Simulation summary

AlMn<sub>9</sub> (C222<sub>1</sub>, No. 20); r2SCAN meta-GGA (remark: the magnetic order is undecided); total magnetic moment per formula unit 3.96 μB
KNi2Po2 (I4/mmm); r2SCAN meta-GGA (remark: the magnetic order is undecided); total magnetic moment per formula unit 0.00 μB